DFT results

r²SCAN predicts that Fr2NaTlF6 (No. 225) has a nearest neighbours (Tl–F) of 2.19 Å, a nearest neighbours (Na–F) of 2.36 Å and a nearest neighbours (Fr–F) of 3.22 Å. r²SCAN predicts that RuAl3 (No. 136) has a gap slope with pressure of -32.3 meV/GPa, a calculated gap slope with log volume of 3.87 eV, a calculated least direct gap slope with log volume of 2.61 eV and a hydrostatic bulk modulus of 120 GPa. r2SCAN+rVV10 predicts that Tl2PbBr2F2 (No. 139) has an electron density of states mass of 3.7 m_e, an effective density of conduction states at 300 K of 1.8e+20 per cm³, a distance to the next conduction band of 0.19 eV, a hole mass of 0.66 m_e, a hole density of states mass of 1.5 m_e and an effective density of valence states at 300 K of 4.7e+19 per cm³. r²SCAN gives GaTaO2 (P21/m) a volume of 15.0 Å³/atom. HSE gives N on Se's site in BaCuScTe2Se (Cmcm) a transition level above valence band (0/-1) of 0.01 eV and a transition level below conduction band (0/-1) of 1.00 eV. r2SCAN+rVV10 shifted to the HSE06 gap predicts that SrYAuSe3 (Cmcm) has a refractive index at long wavelengths of 2.72, an electronic permittivity of 7.40, a refractive index at 589 nm of 3.05, a birefringence at long wavelengths of 0.038, a birefringence at 589 nm of 0.102 and an onset of direct absorption at 1 per μm of 2.16 eV. r2SCAN+rVV10 predicts that Rb3Np3TiS8 (R-3m) has a cohesive energy of 4.93 eV/atom, a density of 4.95 g/cm³ and a formation energy with spin-orbit coupling of -1.789 eV/atom. rVV10 predicts that InGa7Se6S2 (No. 156) (+2% [11-20] uniaxial strain, lateral dimensions fixed) has a lowest optical phonon at the zone centre (negative if imaginary) of 11.87 cm⁻¹. r2SCAN+rVV10 gives the (110) surface of La4Bi3 (I-43d) (ending in half a plane of La over Bi) a tensile surface stress averaged over directions of 0.4 N/m. r2SCAN+rVV10 predicts that La2SnO5 (No. 62) has a magnetic moment of 0.00 μB/atom. r²SCAN gives CaZn3S4 (No. 36) a calculated band gap of 2.89 eV. rVV10 gives TaSe2 (R-3m) (+2.25% shear strain between [1-100] and [11-20]) a lowest optical phonon at the zone centre (negative if imaginary) of 133.1 cm⁻¹. r2SCAN+rVV10 gives Pm-3n W(100) on Pmc21 AlGaN2(010) [wurtzite (10-10)] (remark: this method failed a lab check: work of separation) a work of separation of 3.30 J/m². mBEEF predicts that CsRbThSrS4 (No. 10) has a volume of 32.0 Å³/atom. r²SCAN predicts that CaCuZn11 (C2/m) has a volume of 15.1 Å³/atom. HSE predicts that Mg2ZrTiN4 (No. 10) has an electronic permittivity of 7.97, a refractive index of 2.82, a birefringence of 0.502, a reflectance below the gap of 0.227 and an electronic polarisability of 14.2 Å³ per formula unit.